Simulation summary

P3_121 GaPO4 (10-10) grown on P6_3/mmc BaNiO3 (10-10)
functional: r2SCAN+rVV10
work of separation: 0.96 J/m²
shortest distance across: 1.83 Å
interface dipole: 5.11 eV

Cs$_{2}$SnGe$_{3}$O$_{9}$ (P6$_{3}$/m), at T = 300 K
functional: r2SCAN meta-GGA
lattice thermal conductivity (a): 1.6 W/(m K)
lattice thermal conductivity (b): 1.6 W/(m K)
lattice thermal conductivity (c): 2.3 W/(m K)